Calculated properties

| formula | space group | theory | remark | result |
|---|---|---|---|---|
| ZrPtPb | F-43m | DFT (r2SCAN) | - | unit cell volume 270.1 Å³; number of atoms in the cell 12 |
| Al2Co3Si | P4/mmm, tetragonal | DFT-PBEsol | - | volume of the conventional unit cell (Z = 1) 65.87 Å³ |
| Ta2NbVO10 | Pm | DFT-PBEsol | - | cell volume 187.2 Å³; number of formula units Z 1 |
| MgGd6Si2S14 | P3 | PBE+U | - | volume of the conventional unit cell (Z = 1) 495.0 Å³ |
| Be2Se4TeZn3 | Imm2, orthorhombic | DFT-PBEsol | - | volume of the unit cell (20 atoms) 422.6 Å³ |
| CdCuO4Sn2 | P4mm, tetragonal | rev-vdW-DF2 | - | volume of the unit cell (8 atoms) 130.7 Å³; volume per atom 16.34 Å³ |
| Ge4SSe4Sn | R3m, rhombohedral | SG4 | doubtful: it relaxed to a cell whose proportions differ from the given one's by over 8% | volume of the conventional unit cell (hexagonal axes) 652.8 Å³; number of formula units Z 3 |
| Nb6Ta | I4/mmm, tetragonal | DFT-PBEsol | - | unit cell volume 245.5 Å³; number of formula units Z 2 |
| HgAs | Pbca | DFT (r2SCAN) | - | volume of the unit cell (16 atoms) 422.7 Å³; volume per atom 26.42 Å³ |
| Ba2Hf7O16 | R-3 | hybrid DFT (HSE06) | - | cell volume V (hexagonal axes) 969.0 Å³; number of atoms in the cell 75 |
| RhSc4Zn3 | Pmmm, orthorhombic | DFT (r2SCAN) | - | unit-cell volume (8 atoms) 143.7 Å³ |
| beta-iron disilicide | - | PBE0 | - | unit cell volume (48 atoms) 577.0 Å³; volume per atom 12.02 Å³ |